Mg3Pt12Sb (No. 123) by r2SCAN => conventional cell volume (16 atoms) 248.0 Å³
BaB2Se4 (Cccm) by r2SCAN+rVV10 => volume of the unit cell 681.0 Å³, number of formula units Z 4, volume per atom 24.32 Å³
Mg5Zn2O7 (C2/m) by SevenNet-0 (machine-learned potential) => unit cell volume 273.8 Å³, number of formula units Z 2, volume per atom 9.779 Å³
Mg8Ni7RuRh8In8 (No. 119) by r2SCAN => unit cell volume (64 atoms) 963.2 Å³
rubidium pentafluoroaluminate (Rb2AlF5) (No. 123) by rev-vdW-DF2 => unit cell volume 145.4 Å³, number of atoms in the cell 8
CaZnO2 (No. 62) by rigid-ion Morse (force field) => volume of the conventional unit cell (16 atoms) 185.7 Å³, volume per atom 11.60 Å³
ordered Cd0.5Hg0.5S0.75Te0.25 (No. 156) by PBE+D3 => cell volume V 224.6 Å³, number of atoms in the cell 8, volume per atom 28.07 Å³
Ba2GaSi3 (No. 25) by r2SCAN => unit cell volume (6 atoms) 155.1 Å³
Co3MoN4 (No. 121) by r2SCAN => unit cell volume 174.2 Å³, number of atoms in the cell 16
YAl3S6 (R3) by r2SCANh => unit cell volume (hexagonal axes) 572.1 Å³, number of atoms in the cell 30
CaMnZnF6 (No. 149) by r2SCAN => volume of the unit cell (9 atoms) 121.3 Å³
Fe3Co6NiPd5 (No. 8) by EAM (force field) => volume of the unit cell 379.3 Å³, number of atoms in the cell 30
Y2PtTe2 (No. 62) by r2SCAN+rVV10 => unit cell volume 547.2 Å³, number of formula units Z 4
ordered In0.25Al0.5Ga0.25As0.5Sb0.5 (No. 6) by PBEsol => volume of the conventional unit cell 216.4 Å³, number of atoms in the cell 8
GaAlP2 (Pmm2) by PET-OMAD-S (machine-learned potential) => cell volume V 243.5 Å³, number of atoms in the cell 12
LiYF4 (I41/a) by r2SCAN+rVV10 => unit cell volume 281.7 Å³, number of atoms in the cell 24, volume per atom 11.74 Å³
Rb3InO3 (No. 176) by r2SCAN+rVV10 => unit cell volume 336.8 Å³, number of atoms in the cell 14
TaV3C2 (No. 74) by r2SCAN => unit-cell volume (Z = 4) 283.2 Å³
SrNi2Si (No. 59) by r2SCAN => volume of the unit cell (8 atoms) 146.8 Å³, volume per atom 18.35 Å³
antiperovskite Sr3BiN by r2SCAN+rVV10 => volume of the unit cell 140.5 Å³, number of formula units Z 1
Si5GeSn4 (No. 160) by PBEsol => volume of the unit cell (hexagonal axes) 772.8 Å³, number of formula units Z 3, volume per atom 25.76 Å³
AgCuIn (No. 156) by PBE => unit-cell volume 107.2 Å³, number of formula units Z 2
WN2 (P6422) by BEEF-vdW => unit-cell volume (9 atoms) 191.6 Å³
ordered Hg0.2Zn0.8S0.2Se0.8 (No. 160) by r2SCAN => cell volume V (hexagonal axes, 30 atoms) 699.0 Å³